BGaN2 (P3m1, no. 156), (0001)-plane biaxial strain: +2%, cell clamped out of plane by PBEsol -> mean distance to the closest neighbouring atom 1.667 angstrom, shortest N nearest-neighbour distance 1.510 angstrom, d_max from N to its first coordination shell 1.937 angstrom
Cu2MgY (Fm-3m, no. 225), (110) facet, d_slab = 9.3 Å by r²SCAN -> mean distance to the closest neighbouring atom 2.697 angstrom, slab thickness d between the centres of the outermost atoms 7.556 angstrom, shortest nearest-neighbor distance 2.661 angstrom
MnPZr (Pnma, no. 62), (010) facet, d_slab = 3.6 Å by PBEsol -> mean distance to the closest neighbouring atom 2.413 angstrom, slab thickness d between the centres of the outermost atoms 1.760 angstrom, shortest nearest-neighbor distance 2.322 angstrom
Co3N (P6322), +1.6% biaxial strain in the (10-10) plane, other dimensions held by PBEsol -> mean distance to the closest neighbouring atom 1.859 angstrom, shortest N nearest-neighbour distance 1.859 angstrom, d_max from N to its first coordination shell 1.867 angstrom
Mg3WO6 (P21/c), (010) surface, 10.6 Å film by HSE06 -> mean distance to the closest neighbouring atom 1.906 angstrom, slab thickness d between the centres of the outermost atoms 10.42 angstrom, shortest nearest-neighbor distance 1.774 angstrom
Ba3Si5 (P-62m, no. 189), in the unit cell of Sr3Si5 by r²SCAN -> mean distance to the closest neighbouring atom 2.691 angstrom, ⟨dNN⟩ (Ba site, 10-fold coordination) 3.340 angstrom
Ru2IrO6 (P-3m1), (10-11) surface, 11.2 Å film by r²SCAN -> mean distance to the closest neighbouring atom 2.056 angstrom, slab thickness d between the centres of the outermost atoms 10.10 angstrom, shortest nearest-neighbor distance 2.031 angstrom
CaGe2LaNi4 (P-6m2, no. 187), (11-20) facet, d_slab = 8.1 Å by r²SCAN -> mean distance to the closest neighbouring atom 2.461 angstrom, slab thickness d between the centres of the outermost atoms 6.796 angstrom, shortest nearest-neighbor distance 2.333 angstrom
Hg3SSe2 (I-4m2, no. 119), in the unit cell of Cd3SSe2 by r²SCAN -> mean distance to the closest neighbouring atom 2.605 angstrom, ⟨dNN⟩ (Hg site, 4-fold coordination) 2.619 angstrom
LaLuO3 (lanthanum lutetium oxide) (P3m1, no. 156), (11-20) facet, d_slab = 3.7 Å by r²SCAN -> mean distance to the closest neighbouring atom 2.151 angstrom, slab thickness d between the centres of the outermost atoms 2.582 angstrom, shortest nearest-neighbor distance 2.110 angstrom
Mo2V9 (C2/m, no. 12), (110) facet, d_slab = 4.0 Å by r²SCAN -> mean distance to the closest neighbouring atom 2.310 angstrom, slab thickness d between the centres of the outermost atoms 2.886 angstrom, shortest nearest-neighbor distance 2.229 angstrom
CsGaHg2Te4 (I222, no. 23), (001) facet, d_slab = 18.9 Å by HSE06 -> mean distance to the closest neighbouring atom 2.810 angstrom, slab thickness d between the centres of the outermost atoms 18.15 angstrom, shortest nearest-neighbor distance 2.638 angstrom
NbN (I41md), (110) surface, 6.1 Å film by r²SCAN -> mean distance to the closest neighbouring atom 2.129 angstrom, slab thickness d between the centres of the outermost atoms 4.997 angstrom, shortest nearest-neighbor distance 2.110 angstrom
Mg2Se3Sr (Immm, no. 71), in the unit cell of CaMg2Se3 by r²SCAN -> mean distance to the closest neighbouring atom 2.708 angstrom, ⟨dNN⟩ (Sr site, 6-fold coordination) 2.934 angstrom
Ru2Y3Zn (P4/mmm, no. 123), (101) facet, d_slab = 12.9 Å by r²SCAN -> mean distance to the closest neighbouring atom 2.820 angstrom, slab thickness d between the centres of the outermost atoms 11.43 angstrom, shortest nearest-neighbor distance 2.647 angstrom
BaLa2Se3 (P-3m1, no. 164), shear strain of +1.2% between the [11-20] and [0001] directions by r²SCAN -> mean distance to the closest neighbouring atom 3.087 angstrom, shortest La nearest-neighbour distance 3.037 angstrom, d_max from La to its first coordination shell 3.113 angstrom
InPbSb (P63mc, no. 186), in the unit cell of InSnSb by r²SCAN -> mean distance to the closest neighbouring atom 3.018 angstrom, ⟨dNN⟩ (Pb site, 6-fold coordination) 3.173 angstrom
AsAu2Se (R-3m, no. 166), in the unit cell of Au2SbSe by r²SCAN -> mean distance to the closest neighbouring atom 2.771 angstrom, ⟨dNN⟩ (As site, 6-fold coordination) 2.750 angstrom
Co2Sc5 (C2/c, no. 15), (110) facet, d_slab = 10.8 Å by r²SCAN -> mean distance to the closest neighbouring atom 2.455 angstrom, slab thickness d between the centres of the outermost atoms 9.752 angstrom, shortest nearest-neighbor distance 2.315 angstrom
V3Zr (Fm-3m, no. 225), in the unit cell of TiV3 by r²SCAN -> mean distance to the closest neighbouring atom 2.637 angstrom, ⟨dNN⟩ (Zr site, 8-fold coordination) 2.637 angstrom
Hg5MgS2Te4 (P3m1, no. 156), (0001)-plane biaxial strain: +2.4%, cell clamped out of plane by r²SCAN -> mean distance to the closest neighbouring atom 2.745 angstrom, shortest Te nearest-neighbour distance 2.813 angstrom, d_max from Te to its first coordination shell 2.880 angstrom
Cu6GeSi (Pmm2, no. 25), uniaxial strain ∥ [100]: -3%, transverse dimensions constant by r²SCAN -> mean distance to the closest neighbouring atom 2.486 angstrom, shortest Si nearest-neighbour distance 2.467 angstrom, d_max from Si to its first coordination shell 2.631 angstrom
InBiO2 (P63/mmc), -3.6% biaxial strain in the (11-20) plane, other dimensions held by r²SCAN -> mean distance to the closest neighbouring atom 2.182 angstrom, shortest In nearest-neighbour distance 2.146 angstrom, d_max from In to its first coordination shell 2.175 angstrom
Cd2SSe (P3m1, no. 156), shear strain of +3.38% between the [11-20] and [1-100] directions by r²SCAN -> mean distance to the closest neighbouring atom 2.584 angstrom, shortest S nearest-neighbour distance 2.550 angstrom, d_max from S to its first coordination shell 2.580 angstrom